First-principles data

SnIn2Ti5(1 0 0) surface [I4/mmm, tetragonal], 4.1 Å thick film / HSE / calculated band gap: 0.00 eV